Computed values

| Compound | Symmetry | Method | Remark | Hole mass (harmonic mean over directions) [m_e] |
|---|---|---|---|---|
| CuIn5S4Se4 | P-42m | DFT-PBEsol | doubtful: the gap is so narrow that the bands may be inverted | 0.210 |